Ca$_2$HgAs$_2$ [Cmc2$_1$, orthorhombic] / DFT-r2SCAN / bandgap (r2SCAN, SOC not included): 0.67 eV